DFT results

formula, method, slope of the stacking-fault energy [mJ/m² per at.%], stacking-fault energy of the pure metal [mJ/m²], volume added per dissolved atom [Å³]
solid solution of antimony in copper, r²SCAN, -7.46, 51.1, 11.6